Task: estimate the r2SCAN result for Mn3Ge2 in R-3m.
Answer: mean energy of a set of vacancies 1.50 eV

Task: estimate the r2SCAN result for B2 ScAg in Pm-3m.
Answer: mean energy of a set of vacancies 1.46 eV

Q: What does r2SCAN give for Zr2MoAl3 in R-3m?
A: The mean energy of a set of vacancies is 2.40 eV.

Task: estimate the r2SCAN result for TiW3 in Immm.
Answer: mean energy of a set of vacancies 3.27 eV

Q: What does r2SCAN give for C54-TiSi2?
A: The mean energy of a set of vacancies is 2.47 eV.